Calculated properties

[PBEsol+DMFT] FeCo10Ni (space group #25): γ = 163.0 mJ/(mol K²)
[r²SCAN] LaNiRhP2 (space group #129): E above hull = 5 meV per atom, E_coh = 5.31 eV atom⁻¹, electronic DOS g(EF) = 0.29 per eV per atom, unrenormalised electronic heat capacity coefficient = 3.35 mJ/(mol K²), density = 7.51 g/cm3
[r²SCAN] NiGaV3Se8 (space group #160): heat capacity Cv at 50 K = 92 J/(mol K), heat capacity Cv at 100 K = 204 J/(mol K), heat capacity Cv at 200 K = 283 J/(mol K), heat capacity Cv at 298 K = 304 J/(mol K), heat capacity Cv at 600 K = 320 J/(mol K), heat capacity Cv at 1000 K = 322 J/(mol K)
[r²SCAN] CaMnRuGe2 (space group I-4m2): E above hull = 6 meV per atom, E_coh = 4.41 eV atom⁻¹, electronic DOS g(EF) = 0.41 per eV per atom, unrenormalised electronic heat capacity coefficient = 4.80 mJ/(mol K²), density = 6.33 g/cm3
[r2SCAN+rVV10] Sr8Sb5Te (space group #82): E above hull = 0.0 meV per atom, E_coh = 3.66 eV atom⁻¹, electronic DOS g(EF) = 0.53 per eV per atom, unrenormalised electronic heat capacity coefficient = 17.4 mJ/(mol K²), density = 4.86 g/cm3, E_form (SOC) = -1.378 eV atom⁻¹
[r2SCAN+rVV10] Sr4N2Cl (space group #166): E above hull = 3 meV per atom, E_coh = 3.98 eV atom⁻¹, electronic DOS g(EF) = 0.12 per eV per atom, unrenormalised electronic heat capacity coefficient = 2.03 mJ/(mol K²), density = 3.83 g/cm3
[PBEsol+DMFT] Hf3VFe4 (space group #123): γ = 26.712 mJ/(mol K²)
[r²SCAN] MgRh3(SO4)6 (space group R3): E above hull = 0.0 meV per atom, E_coh = 4.41 eV atom⁻¹, electronic DOS g(EF) = 0.30 per eV per atom, unrenormalised electronic heat capacity coefficient = 24.1 mJ/(mol K²), density = 3.56 g/cm3
[r²SCAN] Ca3Pd2Al2 (space group Pbcm): E above hull = 0.0 meV per atom, E_coh = 3.75 eV atom⁻¹, electronic DOS g(EF) = 0.46 per eV per atom, unrenormalised electronic heat capacity coefficient = 7.63 mJ/(mol K²), density = 3.93 g/cm3
[r²SCAN] Ba2Sr6Ca3 (space group #71): E above hull = 78 meV per atom, E_coh = 1.85 eV atom⁻¹, electronic DOS g(EF) = 0.90 per eV per atom, unrenormalised electronic heat capacity coefficient = 23.3 mJ/(mol K²), density = 2.45 g/cm3
[r²SCAN] LiCa2Al (space group #225): E above hull = 0.0 meV per atom, E_coh = 2.50 eV atom⁻¹, electronic DOS g(EF) = 0.63 per eV per atom, unrenormalised electronic heat capacity coefficient = 5.92 mJ/(mol K²), density = 1.71 g/cm3
[r²SCAN] Y2Au4Zn5 (space group #69): E above hull = 24 meV per atom, E_coh = 3.21 eV atom⁻¹, electronic DOS g(EF) = 0.27 per eV per atom, unrenormalised electronic heat capacity coefficient = 6.9 mJ/(mol K²), density = 10.37 g/cm3, E_form (SOC) = -0.569 eV atom⁻¹
[r²SCAN] Pt2Au (space group #139): E above hull = 51 meV per atom, E_coh = 4.88 eV atom⁻¹, electronic DOS g(EF) = 1.19 per eV per atom, unrenormalised electronic heat capacity coefficient = 8.43 mJ/(mol K²), density = 20.32 g/cm3, E_form (SOC) = 0.038 eV atom⁻¹
[PBEsol+DMFT] YRu2Zn3 (space group #191): γ = 12.042 mJ/(mol K²)
[r²SCAN] IrSiS (space group #14): heat capacity Cv at 50 K = 9.3 J/(mol K), heat capacity Cv at 100 K = 27.3 J/(mol K), heat capacity Cv at 200 K = 52.5 J/(mol K), heat capacity Cv at 298 K = 63.0 J/(mol K), heat capacity Cv at 600 K = 71.4 J/(mol K), heat capacity Cv at 1000 K = 73.5 J/(mol K)
[r²SCAN] Ba2Sr6Au (space group #225): E above hull = 0.0 meV per atom, E_coh = 2.24 eV atom⁻¹, electronic DOS g(EF) = 1.12 per eV per atom, unrenormalised electronic heat capacity coefficient = 23.76 mJ/(mol K²), density = 3.39 g/cm3, E_form (SOC) = -0.212 eV atom⁻¹
[r2SCAN+rVV10] boron aluminum oxynitride glass (B0.7Al0.3O0.879N0.414) (remark: a learned potential made the glass): phonon contribution to the entropy at room temperature = 1.36 k_B per atom, zero-point vibrational energy = 123 meV per atom
[r2SCAN+U+rVV10] GaVI4 (space group #10): E above hull = 68 meV per atom, electronic DOS g(EF) = 0.24 per eV per atom, unrenormalised electronic heat capacity coefficient = 3.42 mJ/(mol K²), density = 5.21 g/cm3, E_form (SOC) = -0.554 eV atom⁻¹
[PBEsol+DMFT] La2NiP (space group #62): γ = 6.356 mJ/(mol K²)
[r²SCAN] BaCuAl (space group #62): E above hull = 133 meV per atom, E_coh = 3.28 eV atom⁻¹, electronic DOS g(EF) = 0.18 per eV per atom, unrenormalised electronic heat capacity coefficient = 1.23 mJ/(mol K²), density = 5.18 g/cm3
[r²SCAN] La2IrAu3Ge4 (space group P4mm): E above hull = 0.0 meV per atom, E_coh = 4.81 eV atom⁻¹, electronic DOS g(EF) = 0.33 per eV per atom, unrenormalised electronic heat capacity coefficient = 7.8 mJ/(mol K²), density = 10.99 g/cm3, E_form (SOC) = -0.747 eV atom⁻¹
[PET-OMat, harmonic, at constant volume, on a structure that the potential relaxed and DFT didn't] Ba2NiPdO5 (space group #2): harmonic vibrational heat capacity at T = 298 K using a machine-learning force field (MLFF) = 185.4 J/(mol K)
[PBEsol+DMFT] Hf3Ru2Fe (space group #123), at 12 GPa: γ = 6.546 mJ/(mol K²)
[r2SCAN+rVV10] La10Bi3Te3 (space group #189): E above hull = 35 meV per atom, E_coh = 4.77 eV atom⁻¹, electronic DOS g(EF) = 0.69 per eV per atom, unrenormalised electronic heat capacity coefficient = 25.9 mJ/(mol K²), density = 7.55 g/cm3, E_form (SOC) = -1.168 eV atom⁻¹